{"formula": "O2 Pb1 S2 Sr1 Zn2", "sg": "P3m1, trigonal", "xc": "DFT (r2SCAN)", "unit cell volume (8 atoms) [Å³]": 154.2}
{"formula": "δ-AuSn", "sg": "P63/mmc, hexagonal", "xc": "PET-OMAD-S (machine-learned potential)", "unit cell volume (4 atoms) [Å³]": 89.96}
{"formula": "ordered In0.5Ga1.5O3", "sg": "Cm, monoclinic", "xc": "CHGNet 0.3.0 (machine-learned potential)", "volume of the conventional unit cell [Å³]": 245.2, "number of atoms in the cell": 20}
{"formula": "half-Heusler TiPtGe", "sg": "F-43m", "xc": "DFT (PBEsol)", "conventional cell volume [Å³]": 207.5, "number of formula units Z": 4, "volume per atom [Å³]": 17.29}
{"formula": "Pb4Hg3S6Se", "sg": "R3m", "xc": "DFT (r2SCAN)", "cell volume (hexagonal axes) [Å³]": 1324, "number of formula units Z": 3}
{"formula": "Cs2AgFeCl6", "sg": "P4/mmm", "xc": "SevenNet-0 (machine-learned potential)", "volume of the conventional unit cell [Å³]": 279.8, "number of formula units Z": 1}
{"formula": "As1 Li3", "sg": "P63/mmc, hexagonal", "xc": "DFT (PBE)", "unit cell volume [Å³]": 130.1, "number of atoms in the cell": 8}
{"formula": "S1 Se1 Sn1 Zn1", "sg": "P2/m, monoclinic", "xc": "DFT (LDA)", "unit-cell volume (8 atoms) [Å³]": 163.2}
{"formula": "Al4 As3 Ga2 P3", "sg": "Pmm2, orthorhombic", "xc": "DFT (LDA)", "volume of the conventional unit cell [Å³]": 253.8, "number of atoms in the cell": 12}
{"formula": "Al5 Mg1 Sc4", "sg": "P4/mmm, tetragonal", "xc": "DFT (PBEsol)", "volume of the conventional unit cell (Z = 1) [Å³]": 188.1, "volume per atom [Å³]": 18.81}
{"formula": "F6 Mg1 Sn1", "sg": "R-3, rhombohedral", "xc": "r2SCAN+D3(BJ)", "cell volume V (hexagonal axes) [Å³]": 310.5, "number of formula units Z": 3}
{"formula": "Al3 O6 Ru1", "sg": "P2/c, monoclinic", "xc": "DFT (r2SCAN)", "unit-cell volume [Å³]": 361.6, "number of formula units Z": 4}